Simulation summary

Calculations on the O_{P} defect in BeCdGe2P4 in #82 with r2SCAN with HSE06 band edges yield a number of unpaired electrons in the +1 charge state of 0.00, a number of unpaired electrons in the 0 charge state of 1 and a number of unpaired electrons in the -1 charge state of 0.00.

Calculations on GeTeSe in #24 with r2SCAN+rVV10 yield a mass per unit volume of 4.98 g/cm^3, an energy relative to the most stable decomposition products of 18 meV/atom and a cohesion energy of 3.23 eV per atom. In experiments on GeTeSe (α), the density is 5.6 g/cm³.

Calculations on Fe2SiP in #26 with r²SCAN yield a principal EFG component V_zz at the Si site of -3.44 ×10²¹ V/m², a η_Q(Si) of 0.12, a principal EFG component V_zz at the P site of -4.37 ×10²¹ V/m² and a η_Q(P) of 0.13.

Calculations on ordered GeTe0.75Se0.25 in #6 with HSE06 yield a calculated lowest direct bandgap of 0.96 eV.

Calculations on Ba3MgU2O9 in P-3m1 with r2SCAN+U yield an electron band mass of 4.80 m0.

Calculations on Ba7SiN6 in #60 with r²SCAN yield a mean Bader charge on barium atoms of 1.27 e, a mean Bader charge on silicon atoms of 3.02 e and a mean Bader charge on nitrogen atoms of -1.99 e.

Calculations on BaSr2In6O12 in #174 with r²SCAN yield a DOS effective mass m_d* of the conduction band of 0.27 m0, an effective conduction band density of states (300 K) of 3.5e+18 per cm³, an E_CB2 − E_CB1 of 1.11 eV, an effective mass of holes of 5.0 m0, a m*_DOS,h of 16 m0 and a valence-band effective DOS at 300 K of 1.6e+21 per cm³.

With r²SCAN, we obtain for Sn4C2TeSe in #187 a bulk modulus K of 82 GPa.

Calculations on Na(H2S)(SeH) in C2/m with r2SCAN+rVV10 yield an electron band mass of 0.45 m0.

With r²SCAN, we obtain for the (100) face of La2MgPt2Zn3 in #8 (La-terminated, with MgZn beneath) an electron work function of 2.64 eV.

With r2SCAN+U, we obtain for a configurationally random alloy of Sr2V0.125Ti0.875O4 in #139 a formation energy of -3.33 eV per atom.

With PBEsol, we obtain for rock-salt NaCl in Fm-3m (+2.4% biaxial strain in the (110) plane, other dimensions held) a low-frequency dielectric constant of 6.9. In experiments on unstrained NaCl (halite, Fm-3m), the static permittivity is 5.9 (at 1 MHz).

With r2SCAN + spin-orbit coupling, we obtain for W2Se3S in P-6m2 (remark: The undoped crystal's own electrons and holes change the coefficient by 10 μV/K or more up to 10¹⁸ per cm³ at 600 K and up to 10¹⁹ at 900 K, and the second set's often at heavier doping and lower temperature too. Those values, of which some even have their sign reversed, hang on the gap, and on giving electrons and holes the same relaxation time. r2SCAN usually makes a gap too narrow. HSE06 gives these bands a gap of 0.77 eV) a S (undoped, τ ∝ 1/DOS, 300 K) of -613 μV K⁻¹, a S (undoped, τ ∝ 1/DOS, 600 K) of -392 μV K⁻¹ and a S (undoped, τ ∝ 1/DOS, 900 K) of -290 μV K⁻¹.

With r2SCAN+U, we obtain for SrMn3O4 in P3121 (remark: the magnetic order is undecided) a net magnetic moment μ of 0.00 μ_B/atom.

Calculations on Ba2BiFeO6 in #225 (temp. 600 K) with r2SCAN+U yield a frequency at 50% cumulative lattice thermal conductivity of 76 1/cm and a frequency at 90% cumulative lattice thermal conductivity of 284 1/cm.

Calculations on Fe2Co3In in #164 (double counting: fixed, bands: pbesol, kelvin: 600) with PBEsol+DMFT at 600 K with a fixed double counting yield a percentage of magnetic-ion-derived states at the poorer edge of the DMFT gap E_g, reported as 0 if E_g is zero or set by a wide band of 0.00 % and an average long-lived magnetic moment of the Fe atoms from DMFT of 2.58 Bohr magnetons.

With r2SCAN+rVV10, we obtain for Y3Bi in #86 a volume of 30.9 Å³/atom.

With r2SCAN+rVV10 with HSE06 band edges, we obtain for I41/a SrMoO4(001) on I4/mcm AgAuF4(100) a valence band offset ΔE_v (positive if lower in the substrate) of -0.48 eV and a conduction band offset ΔE_c (positive if lower in the substrate) of 2.40 eV.

Calculations on Ti2Cu in #139 (temp. 600 K) with r²SCAN yield a frequency at 50% cumulative lattice thermal conductivity of 85 1/cm and a frequency at 90% cumulative lattice thermal conductivity of 229 1/cm.

With r²SCAN, we obtain for Y2Ga3 in #63 a hull distance of 0.0 meV/atom, a cohesion energy of 4.12 eV per atom and a mass per unit volume of 5.81 g/cm^3.

With r2SCAN+rVV10, we obtain for Pr9Sb5O5 in #85 an imaginary part of the interband dielectric function at 0.5 eV of 6.6, an imaginary part of the interband dielectric function at 0.75 eV of 2.3, an imaginary part of the interband dielectric function at 1 eV of 2.1, an imaginary part of the interband dielectric function at 1.25 eV of 2.1, an imaginary part of the interband dielectric function at 1.5 eV of 2.7 and an imaginary part of the interband dielectric function at 2 eV of 6.5.

Calculations on Mn5Ru3 in #47 with r²SCAN yield a R(450 nm) of 53 %, a R(550 nm) of 50 %, a R(633 nm) of 53 % and a R(650 nm) of 54 %.

Calculations on C3H2AgN3O3 in #14 with r2SCAN+rVV10 yield a C44 of 26.1 GPa, a C55 of 19.4 GPa, a C66 of 6.7 GPa, a C15 of 7.5 GPa, a C25 of 16.4 GPa and a C35 of 22.2 GPa.

Calculations on Ba3Lu2O7 in #139 with HSE06 yield a calculated E_g (one spin channel) of 5.70 eV.

Calculations on antipolar orthorhombic ZrO2 with r²SCAN yield a net magnetic moment μ of 0.00 μ_B/atom.

With LAK, we obtain for VFe5S8 in #6 (at a pressure of 5 GPa) a density of states N(E) averaged over approximately E_F ± 0.4 eV of 0.549 states/eV per atom.

Calculations on the KTbS2 (10-14)/MoSe2 (0001) interface with r2SCAN+rVV10 yield a work of separation of 0.337 J/m^2, a minimum atom–atom distance between film and substrate of 3.44 Å and an interface dipole (ID) of -0.229 eV.

With r²SCAN, we obtain for TmAl in Pbcm a λ_ep of 0.38, a relative contribution of the three lowest phonon branches to λ of 11 %, a superconducting T_c without 4f moments of 0.18 K, a superconducting critical temperature T_c in anisotropic theory with 4f magnetism ignored of 0.21 K, a McMillan T_c neglecting 4f magnetic moments of 0.21 K and a superconducting T_c^AD with 4f magnetism ignored of 0.21 K.

With r2SCAN+rVV10, we obtain for Ba2SI2 in #166 a d_NN(Ba–S) of 3.26 Å and a d_NN(Ba–I) of 3.40 Å.

With r²SCAN, we obtain for ZnS in #160 a d_NN(Zn–S) of 2.33 Å.

With r²SCAN, we obtain for Rb3ZnSn4 in Pmmn a N(E_F) including spin-orbit coupling of 0.36 per eV per atom.

Calculations on HfNi3Zn4 in #139 with MACE-MPA-0 (machine-learned potential) yield a frequency of the lowest Γ-point optical mode (negative values denote imaginary frequencies) of -28.78 1/cm.